DFT results

Task: estimate the r²SCAN+rVV10 shifted to the HSE06 gap result for tetragonal Ag2InAsTe4 (I-4).
Answer: calculated E_onset − E_g 0.41 eV, direct absorption onset at α = 10 μm⁻¹ 1.56 eV, direct-transition absorption coefficient α(589 nm) 29 per μm and limiting efficiency of a 0.5-micrometre-thick solar cell based on the direct absorption spectrum 21.5 %

Q: What does r²SCAN shifted to the HSE06 gap give for rhombohedral LiTl2Np3O12 (R-3m)?
A: The calculated E_onset − E_g is 0.51 eV, the direct absorption onset at α = 10 μm⁻¹ is 3.22 eV, the direct-transition absorption coefficient α(589 nm) is 0.00 per μm and the limiting efficiency of a 0.5-micrometre-thick solar cell based on the direct absorption spectrum is 3.8 %.

Q: What does r²SCAN+rVV10 shifted to the HSE06 gap give for monoclinic PtVSe4 (Cm)?
A: The calculated E_onset − E_g is 0.44 eV, the direct absorption onset at α = 10 μm⁻¹ is 1.35 eV, the direct-transition absorption coefficient α(589 nm) is 39 per μm and the limiting efficiency of a 0.5-micrometre-thick solar cell based on the direct absorption spectrum is 16.3 %.

Task: estimate the r²SCAN+U shifted to the HSE06 gap result for triclinic MnCr2V3(PO4)6 (P1).
Answer: calculated E_onset − E_g 0.00 eV, direct absorption onset at α = 10 μm⁻¹ 1.65 eV, direct-transition absorption coefficient α(589 nm) 0.16 per μm and limiting efficiency of a 0.5-micrometre-thick solar cell based on the direct absorption spectrum 22.6 %

Task: estimate the r²SCAN+rVV10 shifted to the HSE06 gap result for orthorhombic KAuSe5 (Ibam).
Answer: calculated E_onset − E_g 0.13 eV, direct absorption onset at α = 10 μm⁻¹ 2.30 eV, direct-transition absorption coefficient α(589 nm) 5.0 per μm and limiting efficiency of a 0.5-micrometre-thick solar cell based on the direct absorption spectrum 23.3 %

Task: estimate the r²SCAN shifted to the HSE06 gap result for tetragonal Cd2OSe (I-42d).
Answer: calculated E_onset − E_g 0.04 eV, direct absorption onset at α = 10 μm⁻¹ 2.23 eV, direct-transition absorption coefficient α(589 nm) 9.4 per μm and limiting efficiency of a 0.5-micrometre-thick solar cell based on the direct absorption spectrum 25.6 %

Task: estimate the r²SCAN+rVV10 shifted to the HSE06 gap result for monoclinic TlCa2AcTe4 (P2/m).
Answer: calculated E_onset − E_g 1.54 eV, direct absorption onset at α = 10 μm⁻¹ 3.01 eV, direct-transition absorption coefficient α(589 nm) 0.42 per μm and limiting efficiency of a 0.5-micrometre-thick solar cell based on the direct absorption spectrum 7.1 %

Q: What does r²SCAN+rVV10 shifted to the HSE06 gap give for rhombohedral Tl4YNp3S8 (R-3m)?
A: The calculated E_onset − E_g is 0.00 eV, the direct absorption onset at α = 10 μm⁻¹ is 2.06 eV, the direct-transition absorption coefficient α(589 nm) is 15 per μm and the limiting efficiency of a 0.5-micrometre-thick solar cell based on the direct absorption spectrum is 29.2 %.